Computed values

We ran PET-OMAD-S (machine-learned potential) on Zr₂WVN₄ (Cm, no. 8) and found that its cell volume (16 atoms) is 170.8 Å³ and its volume per atom is 10.68 Å³.
We ran r²SCAN on BaPtGe2P (I4mm) and found that its cell volume is 207.9 Å³ and its number of atoms in the cell is 10.
We ran r²SCAN on MgCd₂ZnTe₄ (P4̄2m, no. 111) and found that its cell volume is 265.0 Å³, its number of formula units Z is 1 and its volume per atom is 33.12 Å³.
We ran r²SCAN on Ta₉Bi₂N₄ (P3̄, no. 147) and found that its cell volume (30 atoms) is 516.9 Å³.